First-principles data

Crystal, Symmetry, Theory, DOS effective mass m_d* of the conduction band [mₑ], Effective DOS N_c (T = 300 K) [cm^-3], gap to the next-higher conduction band [eV], Hole effective mass m_p* [mₑ], Density-of-states mass m_d* for holes [mₑ], N_V (300 K) [cm^-3]
TaO₂(OH), "P1, #1", DFT (r2SCAN), 1.6, 5.1e+19, 0.10, 3.1, 3.4, 1.6e+20
BaCdGeS4, Fdd2, r2SCAN+rVV10, 1.5, 4.4e+19, 0.18, 3.6, 6.9, 4.5e+20
SrTiO₃, "P2₁/m, #11", DFT (r2SCAN), 6.4, 4e+20, 0.11, 2.6, 5.7, 3.4e+20
C₁₂H₆N₂S₃, "P-1, #2", r2SCAN+rVV10, 6.8, 4.5e+20, 0.32, 3.7, 5.5, 3.2e+20